r2SCAN meta-GGA gives Ca4P6Rh7 (Im-3m) a cell volume V (34 atoms) of 538.9 Å³.
DFT (PBEsol) gives Mg2Cd2Te3Se (C2) a cell volume V of 511.3 Å³ and a number of atoms in the cell of 16.
SevenNet-0 (machine-learned potential) predicts that BiFO3S (P2_1/m) has a cell volume V (Z = 2) of 212.1 Å³.
r2SCAN meta-GGA predicts that AsTeY2 (C2/m) has a cell volume V of 215.9 Å³ and a number of atoms in the cell of 8.
r2SCAN meta-GGA gives AgAl2Ti (I-4m2) a cell volume V (Z = 2) of 129.6 Å³.
PET-OMAD-S (machine-learned potential) gives SiSn (Imm2) a cell volume V of 226.4 Å³ and a number of formula units Z of 4.
HISS gives Bi2GeS (I-42d) a cell volume V (16 atoms) of 542.3 Å³ and a volume per atom of 33.90 Å³.
rev-vdW-DF2 predicts that Ba3ClO10P3 (Pca2_1) has a cell volume V (Z = 4) of 1129 Å³ and a volume per atom of 16.60 Å³.
DFT (PBE) predicts that BiK2Rb (Fm-3m) has a cell volume V of 685.9 Å³ and a number of formula units Z of 4.
DFT (PBEsol) predicts that Al2N2Ti3V (P-6m2) has a cell volume V of 200.8 Å³ and a number of atoms in the cell of 16.
r2SCAN meta-GGA predicts that γ-indium monoselenide has a cell volume V (hexagonal axes, Z = 6) of 368.9 Å³ and a volume per atom of 30.74 Å³.
r2SCAN meta-GGA predicts that TlFe2Cl6 (C2/c) has a cell volume V of 1123 Å³ and a number of atoms in the cell of 36.
r2SCAN meta-GGA gives Cs2F6KTl (Fm-3m) a cell volume V (Z = 4) of 828.8 Å³.
DFT (PBEsol) predicts that ε-Cu3Sn (Pmmn) has a cell volume V (Z = 2) of 111.1 Å³.
r2SCAN meta-GGA predicts that Pd3Cu2In (P-6m2) has a cell volume V of 90.65 Å³ and a number of atoms in the cell of 6.
r2SCAN+U predicts that CuFeNa2O4 (P2/m) has a cell volume V of 82.72 Å³, a number of formula units Z of 1 and a volume per atom of 10.34 Å³.